Simulation summary

Q: What does r²SCAN give for rock-salt ZrC in Fm-3m?
A: The net magnetic moment is 0.00 μB/formula unit.

Task: estimate the HSEsol result for MgHg2Cd2Te5 in I-4m2.
Answer: net magnetic moment 0.00 μB/formula unit

Q: What does r2SCAN+rVV10 give for Ti2Nb21S43 in R3 (remark: the magnetic order is undecided)?
A: The net magnetic moment is 0.48 μB/formula unit.

Task: estimate the r²SCAN result for Ti3AlIr4Co16 in P-43m (remark: doubtful; another spin order may be lower).
Answer: net magnetic moment 28.06 μB/formula unit

Task: estimate the r²SCAN result for inverse spinel CuGa2O4 in #74.
Answer: net magnetic moment 0.00 μB/formula unit

Q: What does r²SCAN give for BaCuAsF in #129?
A: The net magnetic moment is 0.00 μB/formula unit.

Task: estimate the PBE result for SrRh2As2 in #139.
Answer: net magnetic moment 0.00 μB/formula unit

Q: What does r²SCAN give for Ni2Pd4Cu3 in #139 (remark: the magnetic order is undecided)?
A: The net magnetic moment is 2.01 μB/formula unit.

Task: estimate the r²SCAN result for ZnHfN2 in #155.
Answer: net magnetic moment 0.00 μB/formula unit

Task: estimate the r²SCAN result for Cu3Ni4O7 in R3.
Answer: net magnetic moment 0.00 μB/formula unit

Task: estimate the HSEsol result for Li2CrO3 in #9 (remark: another spin order may be lower).
Answer: net magnetic moment 2.00 μB/formula unit

Q: What does r2SCAN+rVV10 give for TlMnSbS3 in #11?
A: The net magnetic moment is 0.00 μB/formula unit.

Task: estimate the r²SCAN result for Ce2MgNi2 in P4/mbm.
Answer: net magnetic moment 1.15 μB/formula unit

Task: estimate the r²SCAN result for Fe3CoPdNi in P3m1 (remark: another spin order may be lower).
Answer: net magnetic moment 11.45 μB/formula unit

Q: What does r2SCAN+rVV10 give for CsInSBr2 in #64?
A: The net magnetic moment is 0.00 μB/formula unit.

Task: estimate the r²SCAN result for CuHf6N4 in R-3m.
Answer: net magnetic moment 0.00 μB/formula unit

Task: estimate the r²SCAN result for CsNaCa2Lu6O12 in #12.
Answer: net magnetic moment 0.00 μB/formula unit

Task: estimate the r2SCAN+rVV10 result for La5Os2Si2Sb2O3Br in #129.
Answer: net magnetic moment 0.00 μB/formula unit

Task: estimate the HSE06 result for La8(CN2)3N6 in #162.
Answer: net magnetic moment 0.00 μB/formula unit

Q: What does PBE0 give for NaTl2InF6 in Fm-3m?
A: The net magnetic moment is 0.00 μB/formula unit.

Task: estimate the r²SCAN result for BaAl2O4 in #46.
Answer: net magnetic moment 0.00 μB/formula unit

Q: What does PBE give for TlAg3Te2 in #174?
A: The net magnetic moment is 0.00 μB/formula unit.

Q: What does r2SCAN+rVV10 give for VZn6 in R-3?
A: The net magnetic moment is 0.00 μB/formula unit.

Task: estimate the r2SCAN+U+rVV10 result for Ag2FeCl4 in #121.
Answer: net magnetic moment 0.00 μB/formula unit